1. MgFe₆Ge₄ (space group R3̄m, no. 166): r2SCAN meta-GGA (remark: doubtful) volume of the unit cell (hexagonal axes) 450.6 Å³, number of formula units Z 3, volume per atom 13.66 Å³